{"compound": "CaLa2NSn", "space_group": "P4/mmm, no. 123", "method": "r2SCAN", "cell volume V (5 atoms) [Å³]": 128.4, "volume per atom [Å³]": 25.69}
{"compound": "GeSeTl", "space_group": "R-3m, no. 166", "method": "r2SCAN+rVV10", "unit cell volume (hexagonal axes) [Å³]": 505.4, "number of formula units Z": 6, "volume per atom [Å³]": 28.08}
{"compound": "NaLiRaSnSe4", "space_group": "I-4", "method": "PBEsol", "cell volume V (Z = 2) [Å³]": 455.1}
{"compound": "Rh2RuSn3U3", "space_group": "P-6, no. 174", "method": "PET-OMat-S (machine-learned potential)", "volume of the unit cell [Å³]": 189.0, "number of formula units Z": 1}
{"compound": "Pb2ZrTiO4S2", "space_group": "I4mm", "method": "PBE", "cell volume V [Å³]": 365.6, "number of formula units Z": 2}
{"compound": "Al2NbO8Ta", "space_group": "Imm2, no. 44", "method": "PBEsol", "unit-cell volume [Å³]": 247.4, "number of atoms in the cell": 24}
{"compound": "Ge3N2Th4", "space_group": "I4/mmm, no. 139", "method": "r2SCAN", "unit cell volume (Z = 2) [Å³]": 412.9, "volume per atom [Å³]": 22.94}
{"compound": "AuO8RbS2", "space_group": "P-1, no. 2", "method": "r2SCAN", "unit cell volume (Z = 1) [Å³]": 176.3}
{"compound": "AsMg4P2Rb", "space_group": "P4/mmm, no. 123", "method": "r2SCAN", "unit cell volume [Å³]": 200.1, "number of atoms in the cell": 8}
{"compound": "CuPt-ordered As2GaIn", "space_group": "R3m, no. 160", "method": "r2SCAN", "volume of the conventional unit cell (hexagonal axes, 12 atoms) [Å³]": 307.5, "volume per atom [Å³]": 25.62}
{"compound": "TiF2Cl2", "space_group": "Cmmm", "method": "PBE+D3(BJ)", "unit cell volume (10 atoms) [Å³]": 230.5}
{"compound": "Hf2ZrSnSe8", "space_group": "I-42m", "method": "SevenNet-0+D3(BJ) (machine-learned potential)", "unit-cell volume (Z = 2) [Å³]": 561.2, "volume per atom [Å³]": 23.38}